Within r2SCAN meta-GGA, Al5PdCo4 in P4/mmm is found to have a C11 of 284 GPa, a C12 of 116 GPa, a C13 of 131 GPa, a C33 of 266 GPa, a C44 of 137 GPa and a C66 of 137 GPa.
Within r2SCAN meta-GGA, Pt3Sc4 in R-3 is found to have a CIE L* of 74, an a* coordinate in CIELAB color space of 6, a b* coordinate in CIELAB colour space of 11 and a chroma in the CIE L*a*b* colour space of 13.
Within r2SCAN+rVV10, the 2D heterostructure InSe/Mo0.25W0.75Te2 is found to have an interlayer adhesion energy of 14.23 meV/Å², an interlayer spacing of 3.678 Å and a dipole-induced potential step at the interface of 0.074 eV.
Within r2SCAN meta-GGA, AuV2N in R-3m is found to have a C11 of 351 GPa, a C12 of 121 GPa, a C13 of 125 GPa, a C33 of 319 GPa, a C44 of 95.5 GPa and a C14 of 28.3 GPa.
SrPd3Ga2 in P6/mmm was studied in r2SCAN meta-GGA, where its nearest-neighbour Pd–Ga distance equals 2.57 Å and its nearest-neighbour Sr–Ga distance equals 3.29 Å.
Within RPA, on RPBE's structures, the CuGe2As3(001) surface in Cc (sites: 1) is found to have a H adsorption energy (RPA) of -0.59 eV, a RPA adsorption energy of CH3 of -0.23 eV and a ΔE_H* − ΔE_CH3* at the RPA level of -0.36 eV.
Within r2SCAN meta-GGA, LuScPtB3C3Bi in R3 is found to have a magnetic moment per atom of 0.00 μB per atom.
Within r2SCAN+rVV10, AgLa4Te2Se in P2/m is found to have a magnetic moment per atom of 0.06 μB per atom.
Within r2SCAN+U, Mn3Zn2O8 in C2/m (remark: without LO-TO splitting) is found to have a top zone-centre optical mode of 721 cm^-1.
Within r2SCAN meta-GGA, Zn5Cu2Ca in Immm is found to have an average QTAIM charge of Ca of 1.40 e, an average QTAIM charge of Cu of -0.56 e and an average QTAIM charge of Zn of -0.06 e.
F replacing O (FO) in GeS2O6 in P2_1/c (Wyck. 4e, frac. coords [0.3, 0.72, 0.59]) was studied in HSE06 hybrid DFT, where its transition level ε(0/+1) measured from the VBM equals 2.47 eV, its transition level ε(0/+1) measured down from the CBM equals 2.59 eV, its transition level ε(-1/0) measured from the VBM equals 4.21 eV and its transition level ε(-1/0) measured down from the CBM equals 0.85 eV.
RuIr5 in Cmmm was studied in r2SCAN meta-GGA, where its cell parameter a equals 3.832 Å, its lattice constant b equals 11.50 Å, its c equals 3.833 Å, its density ρ equals 20.88 g/cm^3, its nearest-neighbor distance averaged over all atoms equals 2.696 Å and its shortest Ru nearest-neighbour distance equals 2.691 Å.
Within r2SCAN meta-GGA, BaZnF5 in Immm is found to have a volume per atom of 17.9 Å³/atom.
Within r2SCAN with HSE06 band edges, Cl replacing O (ClO) in clinopyroxene zinc metasilicate in C2/c (frac. coords [0.12, 0.26, 0.13], Wyckoff symbol 8f) is found to have a ZPL for capture of a valence-band hole (initial charge state 0) of 4.80 eV, a relaxation energy E_rel (hole capture, initial charge 0) of 1.34 eV, a mean phonon energy E_ph for capture of a hole by the 0 charge state of 55 meV, a lower-bound estimate of the Huang–Rhys parameter S for hole trapping in charge state 0 of 24.3, a classical barrier height E_b for nonradiative h⁺ capture at q = 0 of 2.25 eV and a PL peak position for radiative hole capture by the 0 charge state of 3.47 eV.
Nb2Se in P4/nmm was studied in PBEsol+DMFT, where its largest long-lived d-shell local moment in the paramagnetic state equals 0.110 μB, its largest instantaneous d-electron local moment equals 1.728 μB and its quasiparticle mass enhancement equals 1.109.
AlPO4 in Cmcm was studied in GW (G0W0@HSE06), where its calculated minimum vertical band gap equals 8.960 eV.